Calculated properties

r²SCAN+rVV10 predicts that Ba3GdInS6 [R-3c] has a phonon cutoff frequency of 315 1/cm, a mean phonon frequency of 159 1/cm, a Debye temperature from the first moment of the phonon density of states of 305 K, a largest gap in the phonon spectrum of 0 1/cm, a zero-point energy correction of 29.6 meV/atom and a specific heat capacity at constant volume c_V (T = 298 K) of 0.295 J/g·K.

r²SCAN predicts that ordered CaGa3.5Al0.5 [P-4m2] has a maximum ρλ over the transport axes of 54.8 ×10⁻¹⁶ Ω m².

r²SCAN predicts that RhPdAl [I4mm] has a CIE 1976 lightness of 83, a CIE a* of -3, a yellowness (b*) of 11 and a C* value in CIELAB color space of 12.

r²SCAN predicts that Pd8GaSn2 [Immm] has a bare Drude plasma energy of 5.53 eV, a minimum principal-axis bare plasma energy ħω_p,min of 4.81 eV, a plasmonic figure of merit −ε′/ε″ at 633 nm of 0.49, a percentage of solar radiation absorbed by an opaque slab of 35 %, a visible light transmittance of a 10 nm film of 32 % and a hyperbolic spectral bandwidth Δ(ħω) of 0.00 eV.

GGA-PBEsol predicts that Cd2SnSiBi4 [I-4] has an elastic constant C33 of 49.31 GPa, an elastic constant C44 of 18.39 GPa, a Γ-point frequency of the computational cell's topmost phonon branch of 283.8 1/cm, a ν (Hill average) of 0.345, a polycrystalline longitudinal sound velocity of 2.836 km s⁻¹ and a S-wave velocity of the polycrystalline material of 1.380 km s⁻¹.

r²SCAN+D3(BJ) gives SrAl2S4 [I422] (+1.6% biaxial strain in the (110) plane, other dimensions held) a static dielectric constant of 8.9.

r²SCAN+rVV10 gives a film of Tb(0001) on triclinic HfZrO4(110) [baddeleyite (110)] a shortest film–substrate distance of 2.21 angstrom and an interfacial dipole energy of 1.09 eV.

r²SCAN predicts that Y3CoGa [C2/m] has a total magnetic moment per atom of 0.00 μ_B/atom.